Computed values

## La2PdSiO6 [P4/mmm, tetragonal]
SevenNet-0 (machine-learned potential) results
volume of the conventional unit cell: 123.0 Å³
number of formula units Z: 1
volume per atom: 12.30 Å³

## LuTiRu2 [Fm-3m, cubic]
DFT (PBEsol) results
volume of the conventional unit cell (16 atoms): 253.5 Å³
volume per atom: 15.84 Å³

## CaZn2 [Imma]
PET-MAD-S 1.6 (machine-learned potential) results
volume of the conventional unit cell (12 atoms): 246.5 Å³

## Cs2RbPF6 [Fm-3m]
DFT (PBEsol) results
volume of the conventional unit cell (40 atoms): 794.9 Å³

## Sr3SbBr3 [Pm-3m, cubic]
DFT (r2SCAN) results
volume of the conventional unit cell (7 atoms): 266.4 Å³
volume per atom: 38.06 Å³

## InGaO2 [P63/mmc]
rev-vdW-DF2 results
volume of the conventional unit cell (8 atoms): 103.5 Å³

## Cs3Cu2I5 [Pnma, orthorhombic]
rev-vdW-DF2 results
volume of the conventional unit cell (40 atoms): 1663 Å³

## LaAgPdAu [Pmmm, orthorhombic]
DFT (PBEsol) results
volume of the conventional unit cell (Z = 1): 81.19 Å³

## Tm2GeS [I41/amd]
DFT (r2SCAN) results
volume of the conventional unit cell (Z = 4): 354.9 Å³
volume per atom: 22.18 Å³

## C38H38O4 [P-1, triclinic]
r2SCAN+rVV10 results
volume of the conventional unit cell (80 atoms): 708.8 Å³

## VRuRh3Ir [Amm2, orthorhombic]
DFT (r2SCAN) results
volume of the conventional unit cell: 163.3 Å³
number of atoms in the cell: 12

## SiGe5 [P63mc, hexagonal]
GFN1-xTB (tight binding) results
volume of the conventional unit cell (Z = 2): 287.0 Å³

## Fe13Ti7O30 [P1, triclinic]
r2SCAN+U results
volume of the conventional unit cell: 522.5 Å³
number of atoms in the cell: 50
volume per atom: 10.45 Å³

## KLi2Bi [Pmmn, orthorhombic]
SCAN results
volume of the conventional unit cell (Z = 2): 231.1 Å³

## MgZn3S4 [P-43m, cubic]
DFT (LDA) results
volume of the conventional unit cell: 154.3 Å³
number of formula units Z: 1

## Sc3TaCo4 [Im-3m, cubic]
DFT (PBE) results
volume of the conventional unit cell (16 atoms): 240.3 Å³
volume per atom: 15.02 Å³

## ordered In0.1Ga0.7Al0.2As [Pm, monoclinic]
PET-OMat-S (machine-learned potential) results
volume of the conventional unit cell: 486.5 Å³
number of atoms in the cell: 20

## Ga3NSb2 [Cm, monoclinic]
DFT (r2SCAN) results
volume of the conventional unit cell: 261.1 Å³
number of atoms in the cell: 12

## A15 Mo3Ga
vdW-DF2 results
volume of the conventional unit cell (Z = 2): 130.6 Å³

## AgHfNbO5 [C2/c, monoclinic]
DFT (r2SCAN) results
volume of the conventional unit cell: 502.7 Å³
number of atoms in the cell: 32

## MnPd2Ga [Fm-3m]
r2SCAN+rVV10 results
volume of the conventional unit cell (16 atoms): 230.8 Å³

## AlIn3P4 [P-43m, cubic]
PET-OMat-S (machine-learned potential) results
volume of the conventional unit cell: 198.9 Å³
number of formula units Z: 1
volume per atom: 24.86 Å³

## YCuPb [P63mc, hexagonal]
DFT (r2SCAN) results
volume of the conventional unit cell (Z = 2): 134.4 Å³

## c-Zr3N4 [I-43d, cubic]
mBEEF results
volume of the conventional unit cell (28 atoms): 311.0 Å³

## ZrTiCu [I4mm, tetragonal]
hybrid DFT (HSE06) results
volume of the conventional unit cell (6 atoms): 104.2 Å³

## CaYZn2Ga2 [P-3m1, trigonal]
DFT (PBEsol) results
volume of the conventional unit cell (6 atoms): 121.4 Å³

## CoAuIn3 [P3m1, trigonal]
DFT (PBEsol) results
volume of the conventional unit cell (5 atoms): 96.05 Å³

## HfZrTa4Al2C8 [P1]
DFT (r2SCAN) results
volume of the conventional unit cell: 179.2 Å³
number of atoms in the cell: 16
volume per atom: 11.20 Å³

## MgZnNF [I41md]
hybrid DFT (HSE06) results
volume of the conventional unit cell: 173.3 Å³
number of formula units Z: 4

## ZnMg3 [P63/mmc, hexagonal]
DFT (PBEsol) results
volume of the conventional unit cell: 155.9 Å³
number of formula units Z: 2

## Ta3O4 [P-31m, trigonal]
DFT (r2SCAN) results
volume of the conventional unit cell: 177.7 Å³
number of atoms in the cell: 14

## Hf3GeO8 [P-43m, cubic]
SevenNet-l3i5 (machine-learned potential) results
volume of the conventional unit cell (Z = 1): 130.1 Å³